- antifluorite K2Te: Boltzmann equation in r²SCAN+rVV10 mean lattice thermal conductivity in r2SCAN with dispersion forces at 300 K 2.88 W/(m K)